First-principles data

With r²SCAN+rVV10, we obtain for Rb2NbI4Cl2 [C2/m, No. 12] a cell volume per atom of 35.9 Å³/atom.

Calculations on MoP [P-6m2] (+1.5% biaxial strain in the (11-20) plane) with PBEsol+DMFT yield a largest persistent d-electron local moment in the paramagnet of 0.040 Bohr magnetons, a largest equal-time local magnetic moment of any d shell of 1.721 Bohr magnetons and a quasiparticle mass renormalisation of 1.093.

Calculations on MgInAlF6 [P312] with r²SCAN yield a shear modulus of 16.4 GPa, an elastic modulus of 43.8 GPa, a Poisson ratio of 0.34, a calculated density of 3.42 g/cm³, an incompressibility K of 41.8 GPa and a universal anisotropy of 1.3.

Calculations on Ca2Ir3In [R-3m, No. 166] with r²SCAN yield a cell volume per atom of 19.2 Å³/atom.

With r²SCAN, we obtain for NiPd [R-3m] an interband ε2 at 3 eV of 9.9 and an interband ε2 at 5 eV of 4.8.

With r²SCAN shifted to the HSE06 gap, we obtain for CoAuS2 [P63/mmc, No. 194] a long-wavelength refractive index of 3.29, an electronic dielectric constant of 10.8, a 589 nm refractive index of 3.85, a long-wavelength birefringence of 0.126, a birefringence Δn at 589 nm of 0.249 and a threshold energy for direct absorption of 1 per micrometer of 2.36 eV.

Calculations on PuNi4Au [F-43m, No. 216] with r²SCAN yield a plasma energy of 2.42 eV, a vF,rms of 2.49 ×10⁵ m/s, a resistivity–mean free path product (ρλ) of 23.9 ×10⁻¹⁶ Ω m² and a transport spin polarization Pt of -3 %.

With r²SCAN+U+rVV10, we obtain for TiCl2F [Immm, No. 71] a cell volume per atom of 20.3 Å³/atom.

Calculations on KNp2Se6 [Immm, No. 71] with r²SCAN+rVV10 yield a real part ε1 of the complex permittivity for 633 nm light of 6.9 and an absorptive part ε2 of the complex permittivity for 633 nm light of 2.1.

Calculations on Ca2Pd3ZnAs4 [P-4m2] with r²SCAN yield an unscreened free-electron (Drude) plasma energy of 3.56 eV, a minimum unscreened plasma energy over polarizations of 2.88 eV, an energy of the lowest-lying plasmon of 15.05 eV, a plasmonic quality factor −ε1/ε2 at 633 nm of 0.21, a solar absorptance of an opaque sample of 46 % and a luminous transmittance T_lum for a 10 nm thin film of 48 %.

With r²SCAN shifted to the HSE06 gap, we obtain for CaAg2F8 [I422, No. 97] a threshold energy for direct absorption of 1 per micrometer of 3.78 eV, a calculated onset energy in excess of the band gap Eg of 0.37 eV, a threshold energy for direct absorption of 10 per micrometer of 4.20 eV, an optical absorption coefficient for vertical transitions at a wavelength of 589 nm of 0.00 per μm and a theoretical maximum power conversion efficiency of a 0.5 μm thick solar cell from direct absorption of 0.4 %.

With r²SCAN, we obtain for RbNpSbO6 [Imma, No. 74] a dNN(Sb–O) of 1.96 Å, a dNN(Np–O) of 2.03 Å and a dNN(Rb–O) of 3.04 Å.

Calculations on Ti4Ga3 [P6/mmm] with SevenNet-0 (machine-learned potential) yield an E_f of -0.37 eV per atom.

With r²SCAN+rVV10, we obtain for a film of face-centered cubic Pt(110) on B3 BeTe(110) a minimum interfacial distance of 2.31 Å and an interfacial dipole energy of 0.536 eV.

Calculations on LuSiO [R-3m, No. 166] with GGA-PBEsol yield a lowest optical phonon frequency at Γ (imaginary shown as negative) of 93.95 cm-1, a strong-absorption onset (α = 10 μm⁻¹) of 1.809 eV, a reflectance at 589 nm of 39.56 %, a 589 nm refractive index of 4.162, an extinction coefficient k at 589 nm of 0.948 and a 193 nm refractive index of 1.368.

Calculations on LiLa2WO6 [P21/c] with r²SCAN+U yield a b-axis electron effective mass of 2.6 m0, a me* (27° from [101]) of 5.0 m0 and a me* (8° from [10−1]) of 27 m0.